DFT results

r2SCAN gives AlTaO<sub>4</sub> [C2/m, monoclinic] a density of 6.41 g/cm³, an energy above competing phases of 10 meV/atom and a cohesive energy of 7.00 eV/atom. As measured, AlTaO4 (alumotantite, Pbcn) has a density of 7.47 g/cm³.
r2SCAN predicts that Rb<sub>2</sub>BaPt<sub>2</sub>(CN)<sub>8</sub> [P4/mmm, tetragonal] has a density of 3.53 g/cm³, an energy above competing phases of 41 meV/atom and a cohesive energy of 5.71 eV/atom.